Computed values

- Mn₃Ni₁₂Ta (P4/mmm): r2SCAN Ta local moment -0.06 μ_B
- PaPu₃Rb₃Se₈ (R3̄m): r²SCAN+rVV10 Pa local moment 0.92 μ_B, Pu local moment 4.85 μ_B
- Nb₃TaTe₈ (P6̄m2): r²SCAN+rVV10 Ta local moment -0.44 μ_B
- C₂₀H₃₂MnN₆O₁₂ (P1̄): r²SCAN+rVV10 Mn local moment 4.22 μ_B